First-principles data

CaGa2As2 (P63/mmc), self-trapped electron by DFT-r2SCAN (remark: no self-trapped carrier was found) => polaron binding energy 0.00 eV
monoclinic InAl$_2$Sb$_3$ (Cc), small hole polaron by r2SCAN+rVV10 (remark: no self-trapped carrier was found) => polaron binding energy 0.00 eV
Ba2BiSbO6 (C2/m), self-trapped hole by DFT-r2SCAN (remark: no self-trapped carrier was found) => polaron binding energy 0.00 eV
Cu3P4S3Br3 (Pnma), self-trapped electron by DFT-r2SCAN => polaron binding energy 0.34 eV, energy level below the conduction band minimum 0.84 eV, distortion energy E$_{dist}$ 0.50 eV, hopping activation energy E$_a$ 0.34 eV
Ag2ZnSnTe4 (I-4), self-trapped electron by r2SCAN+rVV10 (remark: no self-trapped carrier was found) => polaron binding energy 0.00 eV
monoclinic LaAs$_2$ (P2$_1$/c), small hole polaron by r2SCAN+rVV10 (remark: no self-trapped carrier was found) => polaron binding energy 0.00 eV